Computed values

| compound | space group | method | average net Bader charge per Ti atom [e] | average net Bader charge per Ni atom [e] | average net Bader charge per Sb atom [e] |
|---|---|---|---|---|---|
| Ti2Ni2Sb | No. 127 | DFT-r2SCAN | 1.38 | -1.07 | -0.62 |